Calculated properties

With r²SCAN, we obtain for Ba2Ag2NiO2Se2 (I4/mmm) a CBM effective mass of 0.96 m₀. With AK13, we obtain for Mg4ZnS5 (R3m) a CBM effective mass of 0.45 m₀. With r²SCAN, we obtain for In2HfBr2I4 (C2/m) (ε_biax = -3% in the (100) plane) (remark: doubtful) a CBM effective mass of 0.99 m₀. Calculations on Cs2HfBr5I (I4mm) (ε_biax = +1% in the (110) plane) with LAK (remark: doubtful) yield a CBM effective mass of 1.61 m₀. With GLLB-SC, we obtain for Cs2TlAlCl6 (Fm-3m) (+1.5% (111) biaxial strain, out-of-plane dimension fixed) (remark: doubtful) a CBM effective mass of 0.52 m₀. With r²SCAN, we obtain for Bi2Pd3O8 (C2/m) a CBM effective mass of 1.00 m₀. Calculations on Zn2MnBr8 (C2/m) with r²SCAN+U+rVV10 yield a CBM effective mass of 3.70 m₀. With r²SCAN, we obtain for orthorhombic perovskite magnesium metatitanate a CBM effective mass of 1.20 m₀. Calculations on ZnNiF5 (C2/c) with r²SCAN+U yield a CBM effective mass of 2.30 m₀. Calculations on CsAgTe (P-6m2) with r²SCAN+rVV10 yield a CBM effective mass of 0.13 m₀. With r²SCAN+U, we obtain for ScCrF6 (Fm-3m) a CBM effective mass of 1.60 m₀. Calculations on Mg2AgAlSe4 (I-42m) with HSE06 yield a CBM effective mass of 0.19 m₀. Calculations on GdCrPoO6 (P-31c) with r²SCAN yield a CBM effective mass of 6.00 m₀. With r²SCAN+rVV10, we obtain for HoSbBr6 (C2) a CBM effective mass of 1.60 m₀.